AuVTi<sub>2</sub>C in P4/mmm, #123; r²SCAN; energy above the convex hull 0.0 meV atom⁻¹; cohesive energy (E<sub>coh</sub>) 5.65 eV per atom; total density of states (TDOS) at E<sub>F</sub> 0.47 per eV per atom; unrenormalized Sommerfeld coefficient γ<sub>0</sub> 5.50 mJ/(mol K²); mass density 8.46 g/cm³; energy of formation including the spin-orbit interaction -0.653 eV per atom
Cu<sub>3</sub>Zr<sub>2</sub>Sc in Cmmm, #65; r²SCAN; energy above the convex hull 42 meV atom⁻¹; cohesive energy (E<sub>coh</sub>) 4.67 eV per atom; total density of states (TDOS) at E<sub>F</sub> 0.71 per eV per atom; unrenormalized Sommerfeld coefficient γ<sub>0</sub> 10.08 mJ/(mol K²); mass density 6.73 g/cm³